Compound  System  Functional  Remark  Result
a-Al40O60  iron substituting for aluminum, average over sites, Fermi level at the valence band maximum, μ_Fe from bcc Fe and μ_Al from fcc Al  DFT-r2SCAN  the same calculation in HSE06 failed its lab check; a learned potential made the glass  formation energy in charge state +1 4.00 eV; formation energy in charge state 0 4.45 eV; formation energy in charge state -1 7.48 eV; formation energy in charge state -2 12.27 eV
a-Sn33.33O66.67  fluorine substituting for oxygen, site-averaged, E_F at the VBM, chemical potentials referenced to molecular F2 and O2  DFT-HSE06  this method failed its lab check; a learned potential made the glass  formation energy in charge state +1 -3.47 eV
a-Hf33.33O66.67  silver in an interstitial position, E_F = 0 at the VBM, Ag reference state: fcc crystal, averaged over sites  DFT-r2SCAN  the same calculation in HSE06 failed its lab check; a learned potential made the glass  formation energy in charge state +2 -1.00 eV; formation energy in charge state +1 -0.74 eV; formation energy in charge state 0 2.89 eV; formation energy in charge state -1 6.08 eV
a-La20Al20O60  germanium substituting for aluminum, averaged over sites, E_F = E_VBM, μ_Ge from elemental Ge and μ_Al from fcc Al  DFT-r2SCAN  the same calculation in HSE06 failed its lab check; a learned potential made the glass  formation energy in charge state +1 1.95 eV; formation energy in charge state 0 5.50 eV; formation energy in charge state -1 7.43 eV